{"formula": "Ag2CdGeTe4", "sg": "I-4", "xc": "PET-MAD-S 1.6 (machine-learned potential)", "unit cell volume [Å³]": 517.5, "number of atoms in the cell": 16}
{"formula": "chalcopyrite CdSiAs2", "xc": "r²SCAN", "unit cell volume (Z = 4) [Å³]": 383.5}
{"formula": "tetragonal CuFeSb", "sg": "P4/nmm", "xc": "r2SCAN+rVV10", "unit cell volume (6 atoms) [Å³]": 94.29}
{"formula": "Y3ScAl2N6", "sg": "C2/m", "xc": "r²SCAN", "unit cell volume (24 atoms) [Å³]": 296.6}
{"formula": "Al5PSbAs3", "sg": "Cm", "xc": "WC", "unit cell volume [Å³]": 475.8, "number of atoms in the cell": 20}
{"formula": "tetragonal Nd2InNO3", "sg": "I4mm", "xc": "MACE-MPA-0 (machine-learned potential)", "unit cell volume [Å³]": 217.5, "number of atoms in the cell": 14, "volume per atom [Å³]": 15.54}
{"formula": "HfTiO4", "sg": "C2/m", "xc": "PBE", "unit cell volume (24 atoms) [Å³]": 312.5, "volume per atom [Å³]": 13.02}
{"formula": "hexagonal LiF", "sg": "P6_3/mmc", "xc": "LDA", "unit cell volume [Å³]": 35.20, "number of atoms in the cell": 4}